Calculated properties

tetragonal Mn$_3$Pt$_{12}$In (#123) / DFT (r2SCAN) / net spin moment 0.87 Bohr magnetons per atom
triclinic MgTi$_2$Si$_4$O$_{12}$ (#1) / r2SCAN+U / formation enthalpy -3.12 eV/atom
CsTl2ZnBr5 (I4/mcm) / r2SCAN+rVV10 / calculated direct band gap with SOC 3.18 eV
Si(001)–YSi interface, with Ga segregation / r2SCAN with HSE06 band edges (remark: this method failed its lab check) / n-type SBH 0.37 eV / p-type SBH 0.75 eV